First-principles data

[r2SCAN+rVV10] neodymium palladium scandium telluride NdPdScTe3 in #11: nearest-neighbour Pd–Te distance = 2.68 Å, nearest-neighbour Sc–Te distance = 2.81 Å, nearest-neighbour Nd–Te distance = 3.13 Å
[r2SCAN] cobalt nickel zinc nitride Co2NiZnN in #123: CIELAB lightness = 74, colour parameter a* = 2, CIE 1976 b* coordinate = 10, C*ab = 11
[r2SCAN shifted to the HSE06 gap+SOC] Ag3Sc3HfTe8 in R-3m: refractive index perpendicular to the c axis at 589 nm = 4.18, refractive index along the c axis at 589 nm = 3.74
[r2SCAN] intermetallic Li4Hg4In3 in #10: N(EF) = 0.32 per eV per atom
[r2SCAN] lithium metatantalate in #2: effective mass of electrons at an angle of 17° to the normal of the ab plane = 2.8 mₑ, electron effective mass at 7° from [110] = 5.2 mₑ, electron effective mass at 17° from [1−10] = 16 mₑ
[HSE06 with r2SCAN's spin-orbit shift] bilayer with CaI2 on top of Cu2WS4: theoretical band gap of Cu2WS4 = 2.48 eV, theoretical band gap of CaI2 = 4.65 eV
[r2SCAN] intermetallic La2NiCu2 in #12: average QTAIM charge of La = 1.28 e, average QTAIM charge of Ni = -0.87 e, average QTAIM charge of Cu = -0.85 e
[r2SCAN with HSE06 band edges] KH in Fm-3m, Ba on K's site, in equilibrium with the phases into which the crystal would decompose (remark: further charges may be stable): defect formation energy ΔHD,q (q = +1, EF = EV) = -2.46 eV, defect formation energy ΔHD,q (q = -1, EF = EV) = 5.78 eV
[r2SCAN] K3Ca2RuO6 in C2/m, at 600 K: frequency at which the normalised accumulated lattice thermal conductivity for 100 nm crystallites reaches 50% = 83 cm-1, frequency at which the normalised accumulated lattice thermal conductivity for 100 nm crystallites reaches 90% = 274 cm-1
[r2SCAN] praseodymium chromium germanide PrCrGe3 in #194: percent expansion of the a axis for 1% volume expansion = 0.26, percentage lattice strain Δc/c at 1% volume dilatation = 0.48
[r2SCAN] D022 VNi3: high-energy cut-off of the phonon spectrum = 37 meV
[r2SCAN+rVV10] Ag8Si29S63 glass (remark: a learned potential made the glass; this method failed its lab check; its conductivities tend to be low): diffuson thermal conductivity (Allen-Feldman) at 300 K = 0.301 W m-1 K-1, thermal diffusivity α at 300 K = 0.206 mm²/s
[r2SCAN+rVV10] C14H16N2S in #2: modulus of rigidity = 5.5 GPa, modulus of elasticity = 14.0 GPa, lateral contraction ratio ν = 0.27, D_calc = 1.34 g/cc, modulus of hydrostatic compression = 9.8 GPa, universal anisotropy index A^U = 2.8
[r2SCAN] hafnium nickel beryllium silicide HfNi4Be2Si2 in #123, (001) facet, spin-restricted: γ_surf = 2.19 J/m²
[r2SCAN+rVV10] CdC10N2H8Br2 in #65: effective hole mass for density of states calculations = 3.1 mₑ, effective density of states in the valence band at 300 K = 1.4e+20 cm⁻³, splitting of the top two valence bands = 0.37 eV
[r2SCAN] hafnium bismuth phosphide Hf2BiP in #194: C11 = 184 GPa, C12 = 75.9 GPa, C13 = 90.8 GPa, C33 = 204 GPa, C44 = 105 GPa
[r2SCAN+U shifted to the HSE06 gap] lead cadmium nickel oxide PbCdNiO4 in #74: index of refraction along a at a wavelength of 589 nm = 2.32, nb(589 nm) = 2.39, refractive index along the c axis at 589 nm = 2.43
[r2SCAN] calcium thallium nitride Ca2Tl2N in #164: 6s orbital population per Tl atom (occupied states) = 1.6, mean energy of the filled thallium 6s states measured from the Fermi level = -5.75 eV, 6p orbital population per Tl atom (occupied states) = 1.8, mean energy of the filled thallium 6p states measured from the Fermi level = -2.16 eV, 2p orbital population per N atom (occupied states) = 4.9, mean energy of the filled nitrogen 2p states measured from the Fermi level = -1.47 eV
[r2SCAN+rVV10] Fr2SCl6 in Fm-3m: energy above the convex hull = 0.0 meV/atom, D_calc = 4.20 g/cc, energy of formation including the spin-orbit interaction = -1.278 eV/atom
[r2SCAN] intermetallic Ti2Rh5Ir in #55: CIELAB lightness = 84, colour parameter a* = 3, CIE 1976 b* coordinate = -4, C*ab = 5
[r2SCAN] sodium cerium manganese sulfide NaCeMnS3 in #62: energy above the convex hull = 34 meV/atom, cohesive energy Ec = 4.59 eV/atom, D_calc = 3.81 g/cc
[r2SCAN] Sc3Pd4Ga in P4/mmm: V/N = 16.9 Å^3/atom
[MACE-MPA-0 (machine-learned potential)] C1 La1 Nb1 Si2 V1 in #123, (1+1) SL: incompressibility = 142 GPa
[r2SCAN] Ge1 P7 in #14: C44 = 15.2 GPa, C55 = 16.3 GPa, C66 = 13.3 GPa, C15 = -1.1 GPa, C25 = -0.6 GPa, C35 = -1.9 GPa
[SCAN+rVV10] α-ditantalum carbide, substitutional Ce on the Ta site (Ce_Ta), 1 out of 18 (remark: doubtful: it includes the strain energy of another functional's geometry): substitution energy E_sub = 3.12 eV
[r2SCAN] PdP3O9 in P-1, at 300 K: a-axis κph within one 100 nm crystallite = 2.9 W m-1 K-1, grain-interior phonon thermal conductivity parallel to b at 100 nm grain size = 3.1 W m-1 K-1, phonon thermal conductivity in the c direction inside one 100 nm grain = 3.6 W m-1 K-1
[r2SCAN+U] Fe1 O8 P2 Zn2 in #2: principal component of the electric field gradient at the zinc site = -2.32 ×10²¹ V/m², EFG asymmetry (Zn) = 0.12, modulus of the zinc nuclear quadrupole coupling e²Qq/h = 6.84 MHz, highest Zn NQR frequency = 2.05 MHz, principal component of the electric field gradient at the iron site = 20.9 ×10²¹ V/m², EFG asymmetry (Fe) = 0.04
[r2SCAN] Ba3Ag2In3 in C2/m: partial DOS of Ba 5d states at EF per eV and Ba atom = 0.58, partial DOS of Ag 4d states at EF per eV and Ag atom = 0.062, partial DOS of In 5s states at EF per eV and In atom = 0.048, partial DOS of In 5p states at EF per eV and In atom = 0.88
[r2SCAN+rVV10] C10H21ClN2O in P21: Bader volume averaged over C sites = 8.8 Å³, Bader volume averaged over H sites = 5.8 Å³, Bader volume averaged over O sites = 17.3 Å³, Bader volume averaged over N sites = 10.9 Å³, Bader volume averaged over Cl sites = 36.7 Å³
[r2SCAN] EuAuP in P63/mmc (remark: metallic, and in good metals electrons carry most of the heat): Wiedemann–Franz estimate of the electron thermal conductivity in PBEsol at 300 K = 15 W m-1 K-1, B/G ratio = 1.84, speed of sound (longitudinal) = 3.74 km s⁻¹, shear-wave speed cs = 2.10 km s⁻¹, average acoustic velocity = 2.34 km s⁻¹, Debye characteristic temperature = 248 K, minimum phonon thermal conductivity = 0.56 W m-1 K-1
[r2SCAN] amorphous Si83Zr12La5 oxide (remark: a learned potential made the glass): low-frequency dielectric constant = 6.108
[r2SCAN+U] Ca3PuTi4O12 in Pm: net magnetic moment μ = 0.30 μB per atom